DFT results

crystal, symmetry, functional, result
Ru2CoAl3, "P4/mmm, tetragonal", MACE-MPA-0 (machine-learned potential), cell volume 77.88 Å³; number of atoms in the cell 6
Y3Sc3P2As3Sb, "Cm, monoclinic", PBEsol, cell volume (Z = 2) 528.2 Å³; volume per atom 22.01 Å³
La3Rh2In3, "P-62m, hexagonal", r²SCAN, cell volume 205.4 Å³; number of formula units Z 1
Sr3As2O8, "R-3m, rhombohedral", SevenNet-0 (machine-learned potential), "cell volume (hexagonal axes, Z = 3) 566.9 Å³; volume per atom 14.54 Å³"